DFT-r2SCAN gives LiZnGeTaN$_4$ [I$\bar{4}$, #82] a cell volume V (Z = 2) of 191.2 Å³.